DFT results

## Cl3Cs3O8S2Sn2 (C2/m, #12)
r2SCAN results
B/G: 2.11
longitudinal acoustic velocity: 2.96 km/s
sound velocity vT (shear mode): 1.60 km/s
mean acoustic wave velocity: 1.78 km/s
Debye temperature θD: 185 K
theoretical minimum κL: 0.41 W m-1 K-1

## CoFe5Ni3Si4Y (Ima2, #46)
r2SCAN results
maximum local magnetic moment: 2.53 Bohr magnetons
μ_0M_s: 0.00 T
unsigned degree of spin polarisation at EF: 0.00 %
ferromagnetic stabilization energy relative to the lowest competing magnetic order: -16 meV per magnetic atom

## Ca(OH)2(0001)/Ta(110) junction
r²SCAN+rVV10 results
remark: this method missed its lab check
out-of-plane static dielectric constant of the film: 4.33

## Au4Zn2Sn3 (C2/m)
r2SCAN results
cell volume per atom: 21 A^3/atom

## AlFe2Mn (I4/mmm, #139)
r2SCAN results
cell volume per atom: 13 A^3/atom

## non-crystalline Hf–Si–O (16.7 at.% Hf, 16.7 at.% Si and 66.7 at.% O)
r²SCAN+rVV10 results
remark: a learned potential made the glass
specific mass: 5.45 g/cm3

## AgBaCu2F8 (I-4, #82)
HSE06 results
calculated Eg (one spin channel): 2.71 eV

## C5Ti8 (R-3m, #166)
r2SCAN results
highest Γ-point phonon frequency without LO–TO splitting: 700 cm^-1

## AlInMgTe4 (I-4, #82), 600 K
r²SCAN+rVV10 results
median free path of the heat carriers: 34 nm
median vg of heat-carrying phonons: 1.6 km/s
median heat-carrier lifetime: 19 ps

## RbTlFeCrVO5(PO4) (C2/m)
r²SCAN+U results
bulk modulus B0: 41 GPa

## RbCaGaTe3 (Cmcm)
r²SCAN+rVV10 results
ΔE_hull: 34 meV per atom
E_coh: 3.44 eV/atom
volumetric mass density: 4.54 g/cm3
ΔHf (incl. SOC): -1.168 eV/atom

## SSe5Sn8Te2 (F222, #22)
PET-MAD-S 1.6 (machine-learned potential) results
softest optical mode frequency at q = 0 (negative if unstable): -86.09 cm^-1

## AlNbRu2 (P4/mmm, #123)
r2SCAN results
ε″ (interband, 0.5 eV): 7.9
ε″ (interband, 0.75 eV): 25
ε″ (interband, 1 eV): 18
ε″ (interband, 1.25 eV): 19
ε″ (interband, 1.5 eV): 20
ε″ (interband, 2 eV): 25

## Al2AsNi3 (R-3m, #166), constrained to the Mg2Ni3As lattice
optB88-vdW results
remark: doubtful: the average over energy may be far from the value at the Fermi level itself, and can even change the other way
density of states N(E) averaged over approximately EF ± 0.2 eV: 0.557 states/eV per atom

## Cl4FePd (I-4, #82), Cr on the Fe site (CrFe), 1 in every 4 substituted
LDA results
remark: doubtful: the moment doesn't fit the electron count, so bands are partly filled on this k-mesh
net spin magnetisation per cell: 14.63 Bohr magnetons
largest local spin magnetic moment μ_spin: 3.446 Bohr magnetons

## SrAg2Au (Cmcm)
r2SCAN results
cell volume per atom: 23 A^3/atom